Simulation summary

At the PBEsol+DMFT level, Mn2B2Ge (Cmmm) shows a γ of 28.685 mJ/(mol K²).